First-principles data

Within HSE, trigonal RbScPuCl6 (P-31c) is found to have a computed least direct gap of 1.10 eV.

Within r2SCAN+rVV10, triclinic C11H16Cu3N6OS3 (P-1) is found to have a mean Bader charge (Cu) of 0.80 e, a mean Bader charge (C) of 0.38 e, a mean Bader charge (O) of -0.64 e, a mean Bader charge (N) of -1.19 e, a mean Bader charge (H) of 0.05 e and a mean Bader charge (S) of 0.14 e.

In4SnPb3 (C222) was studied in AM05, where its volume equals 28.1 Å³/atom.

Within r²SCAN, tetragonal Fe6GaAl (P4/mmm) is found to have an electrons per atom (filled shells, Fe 3d) of 6.8, a band centre from the Fermi level (filled shells, Fe 3d) of -2.62 eV, an electrons per atom (filled shells, Ga 4s) of 1.3, a band centre from the Fermi level (filled shells, Ga 4s) of -7.54 eV, an electrons per atom (filled shells, Ga 4p) of 2.7 and a band centre from the Fermi level (filled shells, Ga 4p) of -4.01 eV.